| Formula | Symmetry | Theory | Unit cell volume [Å³] | Number of atoms in the cell |
|---|---|---|---|---|
| α-Sn | Fd-3m | DFT (r2SCAN) | 283.1 | 8 |